First-principles data

- CaPbF6 (calcium lead fluoride) (R-3): PET-MAD-S 1.6 (machine-learned potential) lowest zone-center optical phonon frequency (negative if imaginary) 83.39 cm⁻¹
- CuInSiS4 (I-4), (001)-plane biaxial strain: -0.5%: DFT (r2SCAN) lowest zone-center optical phonon frequency (negative if imaginary) 84.77 cm⁻¹, mean high-frequency relative permittivity 6.218, static refractive index n(0) averaged over directions 2.494